DFT results

Task: estimate the r2SCAN+rVV10 result for K₃Ce₂PuSe₆ (space group No. 12).
Answer: first-neighbor distance r(Pu–Se) 2.95 angstrom, first-neighbor distance r(Ce–Se) 2.99 angstrom and first-neighbor distance r(K–Se) 3.30 angstrom

Task: estimate the r²SCAN result for Sr₃OsN₃ (space group No. 176).
Answer: first-neighbor distance r(Os–N) 1.85 angstrom and first-neighbor distance r(Sr–N) 2.69 angstrom